First-principles data

compound, space group, case, functional, mean isomer shift δ with respect to a source in SmPd3 [mm/s]
Ni19Gd3B10, #12, Mössbauer hyperfine parameters of 155Gd, r²SCAN, 0.29